Task: estimate the r2SCAN result for InZn2LiO4 (space group R-3m).
Answer: V/N 11.4 Å³ per atom

Q: What does r2SCAN+U give for PbCrPuO6 (space group P-31c)?
A: The 6s-projected electron count per Pb site in the occupied bands is 1.8, the centroid of the occupied Pb 6s PDOS (E_VBM = 0) is -5.55 eV, the 6p-projected electron count per Pb site in the occupied bands is 0.7, the centroid of the occupied Pb 6p PDOS (E_VBM = 0) is -3.91 eV, the 3d-projected electron count per Cr site in the occupied bands is 4.1 and the centroid of the occupied Cr 3d PDOS (E_VBM = 0) is -2.41 eV.

Task: estimate the r2SCAN result for Ru5Mo2W (space group Fmm2).
Answer: interband imaginary permittivity ε″ at 3 eV 31 and interband imaginary permittivity ε″ at 5 eV 14

Task: estimate the r2SCAN and r2SCAN+rVV10 result for MgZnSe2 (space group Pmc21) (remark: signs depend on the cell's orientation).
Answer: r33^ion 0.30 pm/V, r42^ion -0.08 pm/V, r23^ion -0.13 pm/V, r13^ion -0.03 pm/V and r51^ion -0.11 pm/V

Q: What does r2SCAN+rVV10 give for Rb6AgCl5 (space group C2/m)?
A: The electron effective mass along a direction 11° from [101] is 0.94 m_e, the electron effective mass along a direction 11° from [10−1] is 1.3 m_e and the electron effective mass along b is 1.3 m_e.

Q: What does r2SCAN+rVV10 with HSE06 band edges give for CaI2 on phosphorene (remark: this method failed a lab check: barrier for holes)?
A: The VBO (phosphorene relative to CaI2) is 1.72 eV.

Task: estimate the r2SCAN shifted to the HSE06 gap result for RuSeS (space group Pmn21).
Answer: n(0) 3.72, optical dielectric constant 13.8, RI at 589 nm 4.59, zero-frequency electronic birefringence Δn(0) 0.283, Δn(589 nm) 0.770 and direct absorption edge (α = 1 μm⁻¹) 2.11 eV

Q: What does r2SCAN give for NdOsSi3 (space group I4mm)?
A: The rms displacement of Nd along c at 298 K is 0.074 Å, the root mean square atomic displacement (Nd, ⊥ c, 298 K) is 0.073 Å, the rms displacement of Os along c at 298 K is 0.058 Å, the root mean square atomic displacement (Os, ⊥ c, 298 K) is 0.059 Å, the rms displacement of Si along c at 298 K is 0.074 Å and the root mean square atomic displacement (Si, ⊥ c, 298 K) is 0.095 Å.

Task: estimate the r2SCAN result for the (110) AuCu3-type In3Y surface (terminated by 2 In over YIn).
Answer: electron work function 4.05 eV

Task: estimate the r2SCAN result for a neutral vacancy on the lead sublattice (VPb) in PbCs2Cl2At2 (space group I4/mmm) (supercell size: 35 atoms).
Answer: mean radial shift ⟨Δr⟩ of the defect's first neighbours (negative if inward) 0.127 Å and greatest distance moved by any host atom 0.236 Å

Task: estimate the DD-RSH-CAM result for a vacancy on the fluorine sublattice (VF) in BiBaSe2F (space group P4/nmm) (remark: By its imaginary polar vibration the perfect crystal would distort at 0 K, and these numbers are for the undistorted form).
Answer: E(0/+) - E_VBM 0.99 eV and donor ionization energy (0/+) 0.00 eV

Task: estimate the r2SCAN+rVV10 shifted to the HSE06 gap result for FeH3C4PO4 (space group Cc).
Answer: n (λ = 589 nm, E at 22° to a) 1.86, refractive index n for 589 nm light polarised at 39° to the c axis 1.90 and refractive index n along [010] at λ = 589 nm 1.90

Q: What does HISS give for AlIrTaLi (space group F-43m)?
A: The calculated band gap is 1.35 eV.

Task: estimate the r2SCAN result for CoDyC (space group P42/mmc) (remark: 4f moments left out).
Answer: volume dependence of the magnetic moment, ∂ln m/∂ln V 1.28 and bulk modulus under hydrostatic loading 137 GPa

Task: estimate the r2SCAN + spin-orbit coupling result for electrons in the conduction band of BaTe3 (space group P-421m) (remark: The undoped crystal's own electrons and holes change the coefficient by 10 μV/K or more up to 10¹⁸ per cm³ at 900 K, and the second set's often at heavier doping and lower temperature too. Those values hang on the gap, and on giving electrons and holes the same relaxation time. r2SCAN usually makes a gap too narrow. HSE06 gives these bands a gap of 1.38 eV).
Answer: thermopower at 600 K for a doping level of 1e+18 cm⁻³ -598 μV/K, thermopower at 600 K for a doping level of 1e+19 cm⁻³ -402 μV/K, thermopower at 600 K for a doping level of 1e+20 cm⁻³ -221 μV/K and thermopower at 600 K for a doping level of 1e+21 cm⁻³ -94 μV/K

Task: estimate the r2SCAN+U result for V4O3F9 (space group P1).
Answer: elastic modulus c44 65.8 GPa, elastic modulus c55 78.0 GPa, elastic modulus c66 40.0 GPa, elastic modulus c14 -40.6 GPa, elastic modulus c15 2.1 GPa and elastic modulus c16 -0.4 GPa

Task: estimate the PBEsol result for BiCuPtBa2Sb (space group P3m1) (2/2 SL).
Answer: formation energy from the elements -0.73 eV per atom

Task: estimate the r2SCAN result for CaSc2Rh3 (space group P4/mmm).
Answer: Ca-3d N(E_F) per eV per Ca atom 0.21, Sc-3d N(E_F) per eV per Sc atom 0.27 and Rh-4d N(E_F) per eV per Rh atom 0.18

Task: estimate the r2SCAN result for KLi6ZrO6 (space group R-3m).
Answer: m(O) 0.16 Bohr magnetons

Q: What does r2SCAN give for Sn4Se5 (space group I4/m)?
A: The formation energy from the elements is -0.38 eV per atom.

Task: estimate the r2SCAN+SOC result for the (100) AlGa3Ca surface (space group I4mm) (thickness t = 10.8 Å).
Answer: electron work function 3.92 eV

Q: What does r2SCAN+rVV10 with HSE06 band edges give for a film of BaMoO3(100) on SrN6(011) (remark: this method failed a lab check: a barrier's change between two metals on one substrate)?
A: The n-SBH is 1.53 eV and the p-SBH is 3.38 eV.

Task: estimate the r2SCAN result for Ga3Ir3Ni (space group Cmmm).
Answer: Ni spin moment magnitude (with SOC) 0.58 Bohr magnetons and net spin magnetic moment including spin–orbit interaction 0.80 μB per formula unit

Q: What does r2SCAN+U and HSE06 give for V2MnBaO8 (space group C2/m)?
A: The optical dielectric constant is 4.23, the ionic dielectric constant is 7.83, the index of refraction (n) is 2.06, the optical anisotropy Δn is 0.191, the sub-bandgap reflectance is 0.119 and the α_e is 21.6 Å³ per formula unit.

Q: What does HSE06 give for TiAl2Li2Si3O12 (space group P21)?
A: The calculated band gap is 6.30 eV.

Task: estimate the r2SCAN result for the 6H-SiC(0001)–HfSn interface.
Answer: interfacial energy per unit area (γ_int) 1.26 J m-2

Task: estimate the r2SCAN+rVV10 with HSE06 band edges result for sulfur-site phosphorus (PS) in orthorhombic GeS (in the growth regime where the defect forms most readily).
Answer: formation energy with the Fermi level at midgap 0.53 eV

Q: What does r2SCAN give for GaZnSrGe2 (space group I-4m2) (in the SrMgGaGe2 lattice)?
A: The (ρλ)_c is 13.35 10⁻¹⁶ Ω m².

Q: What does HSE06 + spin-orbit coupling give for holes in MoO3 (space group Pna21)?
A: The thermopower at 900 K for a doping level of 1e+18 cm⁻³ is 872 μV/K, the thermopower at 900 K for a doping level of 1e+19 cm⁻³ is 674 μV/K, the thermopower at 900 K for a doping level of 1e+20 cm⁻³ is 476 μV/K and the thermopower at 900 K for a doping level of 1e+21 cm⁻³ is 277 μV/K.

Task: estimate the r2SCAN result for oxygen-site nitrogen complexed with germanium-site yttrium (NO–YGe) in α-quartz GeO2 (space group P3121) (remark: N_O–Y_Ge can rearrange into a lower defect; Y_Ge can rearrange into a lower defect).
Answer: pair binding energy (energy released on pairing) for (N(O)-Y(Ge))^{×} from N(O)^{×} + Y(Ge)^{×} 1.11 eV, pair binding energy (energy released on pairing) for (N(O)-Y(Ge))′ from N(O)^{×} + Y(Ge)′ -0.44 eV and pair binding energy (energy released on pairing) for (N(O)-Y(Ge))′′ from N(O)′ + Y(Ge)′ -0.58 eV

Q: What does r2SCAN give for MgBi2PbO6 (space group R3)?
A: The 6s-projected electron count per Pb site in the occupied bands is 0.9, the centroid of the occupied Pb 6s PDOS (E_VBM = 0) is -7.25 eV, the 6p-projected electron count per Pb site in the occupied bands is 0.9, the centroid of the occupied Pb 6p PDOS (E_VBM = 0) is -3.80 eV, the 6s-projected electron count per Bi site in the occupied bands is 1.8 and the centroid of the occupied Bi 6s PDOS (E_VBM = 0) is -8.22 eV.

Task: estimate the r2SCAN+U result for VK2RbF5 (space group Immm).
Answer: electron effective mass m* 0.59 m_e